MoW2N3 in No. 8 by DFT (r2SCAN) → average distance from the Mo site to its 6 nearest neighbors 2.216 Å